compound	symmetry	method	mean energy of a vacancy set including the random-phase approximation correction [eV]
LaAuAl₆	#123	r²SCAN with the RPA's correction	0.47